{"compound": "Ca4HF7", "space_group": "Pm, monoclinic", "method": "r2SCAN meta-GGA", "cell volume V (12 atoms) [Å³]": 148.0}
{"compound": "lanthanum iron antimonide La2FeSb4", "space_group": "P-4m2, tetragonal", "method": "r2SCAN meta-GGA", "volume of the conventional unit cell (Z = 1) [Å³]": 200.1}
{"compound": "cubic CsPbCl3", "space_group": "Pm-3m, cubic", "method": "r2SCAN meta-GGA", "cell volume V (Z = 1) [Å³]": 182.0}
{"compound": "intermetallic AuSn", "space_group": "Pm-3m, cubic", "method": "DFT (PBEsol)", "unit cell volume (Z = 1) [Å³]": 42.26}
{"compound": "intermetallic Y4CoIn", "space_group": "C2/c, monoclinic", "method": "r2SCAN meta-GGA", "unit-cell volume (Z = 4) [Å³]": 657.8}
{"compound": "thallium tantalum sulfide Tl4Ta2S11", "space_group": "P-1, triclinic", "method": "B3LYP", "unit cell volume (Z = 2) [Å³]": 1064, "volume per atom [Å³]": 31.30}
{"compound": "W4SO7", "space_group": "R3, rhombohedral", "method": "DFT (PBEsol)", "unit-cell volume (hexagonal axes, Z = 3) [Å³]": 385.8}
{"compound": "yttrium lutetium copper carbide YLu3Cu4C4", "space_group": "Cmmm, orthorhombic", "method": "r²SCAN+D3(BJ)", "unit-cell volume (48 atoms) [Å³]": 711.7}
{"compound": "intermetallic SmNi2Zn9", "space_group": "I4_1/amd, tetragonal", "method": "r2SCAN meta-GGA", "cell volume V [Å³]": 702.2, "number of atoms in the cell": 48, "volume per atom [Å³]": 14.63}
{"compound": "smithsonite (ZnCO3)", "space_group": "R-3c", "method": "PET-MAD-S 1.6 (machine-learned potential)", "unit cell volume (hexagonal axes) [Å³]": 280.1, "number of atoms in the cell": 30, "volume per atom [Å³]": 9.338}
{"compound": "barium calcium bromide BaCa2Br6", "space_group": "P-31m, trigonal", "method": "PET-OMat-S (machine-learned potential)", "unit cell volume (9 atoms) [Å³]": 343.3, "volume per atom [Å³]": 38.14}
{"compound": "magnesium zinc mercury oxide MgZnHgO3", "space_group": "P2/m, monoclinic", "method": "r²SCAN+D3(BJ)-ATM", "cell volume V (12 atoms) [Å³]": 141.6, "volume per atom [Å³]": 11.80}
{"compound": "NiSi2", "space_group": "P4/mmm", "method": "rVV10", "cell volume V (Z = 1) [Å³]": 40.82}
{"compound": "BiCrBPTe6", "space_group": "R3, rhombohedral", "method": "r²SCAN+rVV10", "volume of the conventional unit cell (hexagonal axes, 30 atoms) [Å³]": 869.4}
{"compound": "cubic CeO2", "method": "MACE-MPA-0 (machine-learned potential)", "conventional cell volume (12 atoms) [Å³]": 162.9}
{"compound": "L12 Cu3Al", "space_group": "Pm-3m", "method": "HSE06 hybrid DFT", "conventional cell volume [Å³]": 49.91, "number of atoms in the cell": 4}